When Sr2Mg6IrPd (Fm-3m) is calculated with DFT (r2SCAN), the energy above the ground-state hull is 71 meV atom⁻¹, the cohesion energy is 2.77 eV per atom, the N(E_F) is 0.44 per eV per atom, the γ_bare is 10.5 mJ/(mol K²), the mass per unit volume is 3.92 g/cm3 and the formation energy with SOC is -0.260 eV per atom. When Ba6AsTe2I3 (C2/m) is calculated with r2SCAN+rVV10, the energy above the ground-state hull is 0.0 meV atom⁻¹, the cohesion energy is 3.99 eV per atom, the N(E_F) is 0.39 per eV per atom, the γ_bare is 11.0 mJ/(mol K²), the mass per unit volume is 5.08 g/cm3 and the formation energy with SOC is -1.837 eV per atom. We ran r2SCAN+rVV10 on In8Bi3 (C2/m) and found that its energy above the ground-state hull is 60 meV atom⁻¹, its cohesion energy is 2.58 eV per atom, its N(E_F) is 0.47 per eV per atom, its γ_bare is 12.2 mJ/(mol K²), its mass per unit volume is 8.38 g/cm3 and its formation energy with SOC is 0.040 eV per atom. We ran DFT (r2SCAN) on Pd3Au2Al2 (C2/m) and found that its energy above the ground-state hull is 77 meV atom⁻¹, its cohesion energy is 4.32 eV per atom, its N(E_F) is 0.30 per eV per atom, its γ_bare is 5.04 mJ/(mol K²), its mass per unit volume is 11.72 g/cm3 and its formation energy with SOC is -0.565 eV per atom. We ran DFT (r2SCAN) on FeNi2Pt3 (Cmmm) and found that its energy above the ground-state hull is 22 meV atom⁻¹, its cohesion energy is 5.39 eV per atom, its N(E_F) is 0.74 per eV per atom, its γ_bare is 10.44 mJ/(mol K²), its mass per unit volume is 15.67 g/cm3 and its formation energy with SOC is -0.215 eV per atom. We ran DFT (r2SCAN) on Nb8Ru (I4/mmm) and found that its energy above the ground-state hull is 0.0 meV atom⁻¹, its cohesion energy is 6.55 eV per atom, its N(E_F) is 0.91 per eV per atom, its γ_bare is 19.35 mJ/(mol K²) and its mass per unit volume is 8.94 g/cm3. We ran DFT (r2SCAN) on Cu3CrSe4 (I-42m) and found that its energy above the ground-state hull is 102 meV atom⁻¹, its cohesion energy is 3.48 eV per atom, its N(E_F) is 0.47 per eV per atom, its γ_bare is 8.80 mJ/(mol K²) and its mass per unit volume is 5.59 g/cm3. We ran DFT (r2SCAN) on Mn4AlGeC2 (P-6m2) and found that its energy above the ground-state hull is 56 meV atom⁻¹, its cohesion energy is 4.57 eV per atom, its N(E_F) is 0.47 per eV per atom, its γ_bare is 8.88 mJ/(mol K²) and its mass per unit volume is 6.38 g/cm3. When GdRuIrGe2 (I-4m2) is calculated with DFT (r2SCAN), the energy above the ground-state hull is 0.0 meV atom⁻¹, the cohesion energy is 5.83 eV per atom, the N(E_F) is 0.34 per eV per atom, the γ_bare is 4.00 mJ/(mol K²), the mass per unit volume is 11.15 g/cm3 and the formation energy with SOC is -0.781 eV per atom. We ran DFT (r2SCAN) on Sc4OsHg3 (P4/mmm) and found that its energy above the ground-state hull is 6 meV atom⁻¹, its cohesion energy is 3.72 eV per atom, its N(E_F) is 0.64 per eV per atom, its γ_bare is 12.08 mJ/(mol K²), its mass per unit volume is 10.06 g/cm3 and its formation energy with SOC is -0.571 eV per atom. When La3ScIn2 (Ibam) is calculated with DFT (r2SCAN), the energy above the ground-state hull is 53 meV atom⁻¹, the cohesion energy is 3.88 eV per atom, the N(E_F) is 0.59 per eV per atom, the γ_bare is 8.28 mJ/(mol K²) and the mass per unit volume is 5.89 g/cm3. We ran DFT (r2SCAN) on Zr5Si4 (P63/mcm) and found that its energy above the ground-state hull is 94 meV atom⁻¹, its cohesion energy is 6.09 eV per atom, its N(E_F) is 0.42 per eV per atom, its γ_bare is 8.91 mJ/(mol K²) and its mass per unit volume is 5.71 g/cm3. When Zr5Si4 (P41212) is measured, the density is 5.682 g/cm³ (X-ray).